(NH4)2NaAlF6 (space group Fm-3m) was studied in DFT-HSE06, where its theoretical smallest direct gap equals 9.07 eV.

Within DFT-r2SCAN, U3Pd3Sb4 (space group I-43d, No. 220) is found to have a single-crystal elastic constant C11 of 152 GPa, a single-crystal elastic constant C12 of 66.0 GPa and a single-crystal elastic constant C44 of 45.8 GPa.